First-principles data

r2SCAN gives Nd₂Al₃Ge₄ [Cmce, orthorhombic] an elastic constant (C11) of 105 GPa, an elastic constant (C12) of 52.1 GPa, an elastic constant (C13) of 58.1 GPa, an elastic constant (C22) of 151 GPa, an elastic constant (C23) of 54.4 GPa and an elastic constant (C33) of 125 GPa.
r2SCAN gives CoIr₂ [Immm, orthorhombic] an elastic constant (C44) of 200 GPa, an elastic constant (C55) of 119 GPa and an elastic constant (C66) of 213 GPa.
r2SCAN predicts that PdAu₃In₃Sn₃ [P3m1, trigonal] has an elastic constant (C11) of 107 GPa, an elastic constant (C12) of 73.9 GPa, an elastic constant (C13) of 55.4 GPa, an elastic constant (C33) of 145 GPa, an elastic constant (C44) of 26.2 GPa and an elastic constant (C14) of -1.2 GPa.
r2SCAN+U predicts that ZnFeF₅ [P2₁/c, monoclinic] has an elastic constant (C44) of 21.0 GPa, an elastic constant (C55) of 28.1 GPa, an elastic constant (C66) of 36.4 GPa, an elastic constant (C15) of -8.6 GPa, an elastic constant (C25) of 0.9 GPa and an elastic constant (C35) of -21.5 GPa.
r2SCAN gives FeNi2 [Immm] an elastic constant (C11) of 302 GPa, an elastic constant (C12) of 188 GPa, an elastic constant (C13) of 94.6 GPa, an elastic constant (C22) of 273 GPa, an elastic constant (C23) of 181 GPa and an elastic constant (C33) of 338 GPa.
r2SCAN predicts that LaZn₂GaGe [Imm2, orthorhombic] has an elastic constant (C44) of 47.7 GPa, an elastic constant (C55) of 42.4 GPa and an elastic constant (C66) of 45.5 GPa.
r2SCAN gives Sc₄Ru₅Sn [P4/mmm, tetragonal] an elastic constant (C11) of 289 GPa, an elastic constant (C12) of 98.7 GPa, an elastic constant (C13) of 96.0 GPa, an elastic constant (C33) of 291 GPa, an elastic constant (C44) of 55.8 GPa and an elastic constant (C66) of 68.0 GPa.
r2SCAN+rVV10 gives ZnSb₄(NH₃)₆S₇ [P1̄, triclinic] an elastic constant (C44) of 6.8 GPa, an elastic constant (C55) of 9.1 GPa, an elastic constant (C66) of 9.7 GPa, an elastic constant (C14) of -0.7 GPa, an elastic constant (C15) of 1.6 GPa and an elastic constant (C16) of -0.8 GPa.
r2SCAN+rVV10 predicts that Na₆PbI₈ [Fm3̄m, cubic] has an elastic constant (C11) of 35.1 GPa, an elastic constant (C12) of 7.2 GPa and an elastic constant (C44) of 7.5 GPa.
r2SCAN gives K₂Cu₂GeS₄ [P2/c, monoclinic] an elastic constant (C46) of -2.7 GPa.
r2SCAN predicts that Y₄Cu₆MnS₁₀ [P1̄, triclinic] has an elastic constant (C24) of 1.8 GPa, an elastic constant (C25) of -3.9 GPa, an elastic constant (C26) of 1.8 GPa, an elastic constant (C34) of 3.1 GPa, an elastic constant (C35) of -7.0 GPa and an elastic constant (C36) of -3.9 GPa.
r2SCAN gives MgZr5Co6 [Immm] an elastic constant (C44) of 71.2 GPa, an elastic constant (C55) of 78.1 GPa and an elastic constant (C66) of 70.9 GPa.
r2SCAN+U predicts that Ca4Ti4O11 [Pm] has an elastic constant (C46) of -8.9 GPa.
r2SCAN predicts that Sc₂CuSi₂ [C2/m, monoclinic] has an elastic constant (C11) of 193 GPa, an elastic constant (C12) of 81.4 GPa, an elastic constant (C13) of 59.1 GPa, an elastic constant (C22) of 206 GPa, an elastic constant (C23) of 66.7 GPa and an elastic constant (C33) of 219 GPa.
r2SCAN predicts that RhSbSe [P2₁3, cubic] has an elastic constant (C11) of 249 GPa, an elastic constant (C12) of 59.9 GPa and an elastic constant (C44) of 64.3 GPa.
r2SCAN gives SrMg₂Au₄Zn [R3̄m, rhombohedral] an elastic constant (C11) of 117 GPa, an elastic constant (C12) of 52.6 GPa, an elastic constant (C13) of 51.6 GPa, an elastic constant (C33) of 76.1 GPa, an elastic constant (C44) of 21.0 GPa and an elastic constant (C14) of -11.7 GPa.
r2SCAN+U predicts that FeB2O4 [P-1] has an elastic constant (C44) of 70.5 GPa, an elastic constant (C55) of 126 GPa, an elastic constant (C66) of 91.3 GPa, an elastic constant (C14) of -22.0 GPa, an elastic constant (C15) of -2.2 GPa and an elastic constant (C16) of 3.3 GPa.
r2SCAN predicts that V₃Fe₃C [Fd3̄m, cubic] has an elastic constant (C11) of 358 GPa, an elastic constant (C12) of 111 GPa and an elastic constant (C44) of 103 GPa.
r2SCAN gives V₃Cr₈Al [P3m1, trigonal] an elastic constant (C11) of 365 GPa, an elastic constant (C12) of 167 GPa, an elastic constant (C13) of 169 GPa, an elastic constant (C33) of 344 GPa, an elastic constant (C44) of 69.1 GPa and an elastic constant (C14) of -0.7 GPa.
r2SCAN gives Mg₂Ni₇ [C2/m, monoclinic] an elastic constant (C44) of 60.4 GPa, an elastic constant (C55) of 70.1 GPa, an elastic constant (C66) of 70.9 GPa, an elastic constant (C15) of -20.3 GPa, an elastic constant (C25) of 11.9 GPa and an elastic constant (C35) of -12.0 GPa.
r2SCAN predicts that BaPd₃Ag₂ [P6/mmm, hexagonal] has an elastic constant (C11) of 132 GPa, an elastic constant (C12) of 63.3 GPa, an elastic constant (C13) of 66.5 GPa, an elastic constant (C33) of 187 GPa and an elastic constant (C44) of 39.2 GPa.
r2SCAN predicts that defect chalcopyrite HgAl₂S₄ has an elastic constant (C16) of 1.6 GPa.
r2SCAN predicts that Pd₄Al₃ [R3̄, rhombohedral] (remark: elastically unstable) has an elastic constant (C15) of 38.2 GPa.
r2SCAN gives Ag₂CdSiTeS₃ [Cm, monoclinic] an elastic constant (C11) of 87.6 GPa, an elastic constant (C12) of 32.3 GPa, an elastic constant (C13) of 45.8 GPa, an elastic constant (C22) of 74.6 GPa, an elastic constant (C23) of 43.3 GPa and an elastic constant (C33) of 67.1 GPa.